Computed values

We ran DFT-HSE06 on ZnCs2Cl4 (#62) and found that its calculated VBM–CBM gap is 6.17 eV.
We ran DFT-HSE06 on a vacancy on the nitrogen sublattice (V_N) in ordered In0.125Al0.875N (#8) (4b position, fractional coordinates 0.03, 0.27, 0.19) (remark: further charges may be stable) and found that its acceptor level (0/-) above Ev is 4.33 eV and its acceptor level (0/-) below Ec is 0.22 eV.